Simulation summary

Compound	Symmetry	System	Method	Remark	Result
Zr5SSe9	P3m1	-3% biaxial strain in the (0001) plane, other dimensions held	rVV10	doubtful: two programs disagree under rVV10	strain energy 20.46 meV atom⁻¹
Y<sub>5</sub>Fe<sub>2</sub>Te<sub>2</sub>(021) slab	Cmcm	terminated by Y over Y and YTe	r²SCAN+rVV10	-	displacement of surface yttrium atoms away from the middle of the slab -0.18 angstrom
Sr<sub>2</sub>Au<sub>6</sub>Ga	Fm-3m	-	r2SCAN meta-GGA	-	main component V<sub>zz</sub> of the EFG tensor at Sr 0.00 ×10²¹ V/m²; main component V<sub>zz</sub> of the EFG tensor at Ga 0.00 ×10²¹ V/m²
Li<sub>3</sub>MgRu<sub>4</sub>Zn<sub>4</sub>	Cm	-	HSE06 hybrid DFT	doubtful: it includes the strain energy of another functional's geometry	enthalpy of formation 0.00 eV atom⁻¹
full-Heusler Fe<sub>2</sub>TiGe	-	-	DFT (PBEsol)	-	bulk modulus 235 GPa
Ag<sub>3</sub>PTe<sub>4</sub>	Pmn2<sub>1</sub>	hole carriers	r²SCAN + SOC	The undoped crystal's own electrons and holes change the coefficient by 10 μV/K or more up to 10¹⁸ per cm³ at 300 K, up to 10¹⁹ at 600 K and up to 10²⁰ at 900 K, and the second set's often at heavier doping and lower temperature too. Those values hang on the gap, and on giving electrons and holes the same relaxation time. r2SCAN usually makes a gap too narrow. HSE06 gives these bands a gap of 0.52 eV	Seebeck coefficient α for a doping density of 1e+20/cm³ at room temperature 66 μV/K; Seebeck coefficient α for a doping density of 1e+21/cm³ at room temperature 50 μV/K
VMo<sub>5</sub>	Cmmm	-	r2SCAN meta-GGA	-	CIE 1976 lightness 82; a* (CIELAB colour) -1; CIELAB b* 2; CIELAB chroma C* 2
amorphous germanium-antimony-tellurium-selenium (17 at.% Ge, 51 at.% Sb, 6 at.% Te and 26 at.% Se)	-	-	r²SCAN with HSE06's shift	a learned potential made the glass	refractive index (1550 nm) 5.063
MgMn<sub>2</sub>MoO<sub>6</sub>	Ibca	-	r²SCAN+U	-	enthalpy of formation -2.22 eV atom⁻¹
NbVW<sub>6</sub>	P4/mmm	-	r2SCAN meta-GGA	metallic, and in good metals electrons carry most of the heat	K/μ 2.27; speed of longitudinal sound waves 5.26 km s⁻¹; speed of sound (transverse waves) 2.77 km s⁻¹; average elastic wave velocity v<sub>m</sub> 3.10 km s⁻¹; θ<sub>D</sub> 368 K; κ<sub>min</sub> 0.96 W m⁻¹ K⁻¹
Ba<sub>2</sub>Mn<sub>2</sub>O<sub>5</sub>	P4/mmm	-	SCAN	not the ground state	average DOS within approximately ±0.2 eV of the Fermi level 0.210 states/eV per atom; electron spin polarization in an energy window around E<sub>F</sub> 92.35 %; maximum local spin moment 3.668 Bohr magnetons
ZnTe	F-43m	strained +4.5% in shear between [110] and [001]	r2SCAN meta-GGA	-	strain energy 6.082 meV atom⁻¹; shear stress σ<sub>s</sub> 1.515 GPa
HfTi<sub>2</sub>Si<sub>2</sub>	P4/mbm	-	r2SCAN meta-GGA	-	volume-specific absorption cross-section σ<sub>abs</sub>/V of a small sphere in H₂O (400–700 nm) 14 μm²/μm³; volume-specific absorption cross-section σ<sub>abs</sub>/V of a small sphere in H₂O (700–1350 nm) 5.9 μm²/μm³
Mg<sub>2</sub>In<sub>4</sub>AlZnSn<sub>4</sub>	I222	under biaxial strain of -1.5% in the (010) plane	r2SCAN meta-GGA	-	cell volume per atom 24.3 Å³ per atom
Sc<sub>6</sub>Ni<sub>2</sub>Sn	Immm	-	r2SCAN meta-GGA	-	ω<sub>p</sub> 1.11 eV; RMS Fermi velocity 1.59 ×10⁵ m/s; interconnect figure of merit ρλ 70.3 ×10⁻¹⁶ Ω m²; minimum plasma frequency 1.08 eV; Drude plasma energy (maximum over directions) 1.14 eV; best-axis ρλ 63.3 ×10⁻¹⁶ Ω m²
Bi<sub>2</sub>Al<sub>4</sub>O<sub>9</sub>(100) (Pbam) on top of TiS<sub>3</sub>(10-1) (P2<sub>1</sub>/m)	-	-	r²SCAN+rVV10 with HSE06 band edges	-	valence band offset (Bi<sub>2</sub>Al<sub>4</sub>O<sub>9</sub> relative to TiS<sub>3</sub>) -0.266 eV; conduction band offset (Bi<sub>2</sub>Al<sub>4</sub>O<sub>9</sub> relative to TiS<sub>3</sub>) 2.51 eV
TaPt<sub>2</sub>Ni	I4/mmm	under uniaxial strain of +1% in the [001] direction	r2SCAN meta-GGA	-	length of lattice vector a 3.845 angstrom; lattice parameter c 7.878 angstrom; ρ 17.96 g cm⁻³; mean distance to the closest neighbouring atom 2.719 angstrom; shortest Ni–X distance (X in the first shell) 2.719 angstrom; distance from Ni to its farthest first-shell neighbor 2.752 angstrom
rhombohedral BiI3	R-3	Te on I's site	r²SCAN+rVV10 with HSE06 band edges	-	luminescence band width at room temperature for capture of an electron by the defect with charge 0 0.37 eV
Ga2S2Se	Cc	-	PET-OMat-S (machine-learned potential)	without LO-TO splitting	highest-frequency Γ mode without LO–TO splitting 379 cm^-1
Zr<sub>4</sub>AlC<sub>2</sub>S	P-6m2	-	r2SCAN meta-GGA	-	mean interband ε″ (800–2500 nm) 30
Mg<sub>2</sub>Zn<sub>3</sub>O<sub>5</sub>	I-4m2	-	BLYP	doubtful: it includes the strain energy of another functional's geometry	enthalpy of formation -2.03 eV atom⁻¹
ZrAs<sub>2</sub>O<sub>7</sub>	C2/c	electron transport	HSE06 + SOC	-	Seebeck coefficient α for a doping density of 1e+18/cm³ at 600 K -663 μV/K; Seebeck coefficient α for a doping density of 1e+19/cm³ at 600 K -465 μV/K; Seebeck coefficient α for a doping density of 1e+20/cm³ at 600 K -272 μV/K; Seebeck coefficient α for a doping density of 1e+21/cm³ at 600 K -100 μV/K
Cu2ZnBr4	P-42m	-	GFN1-xTB (tight binding)	-	m<sub>e</sub>* 0.53 m_0
Ta<sub>5</sub>Ga<sub>2</sub>C<sub>3</sub>	R-3m	-	r2SCAN meta-GGA	-	ρ 13.26 g cm⁻³; energy relative to competing phases 0 meV atom⁻¹; cohesive energy of the solid 7.44 eV atom⁻¹; D(E<sub>F</sub>) 0.20 per eV per atom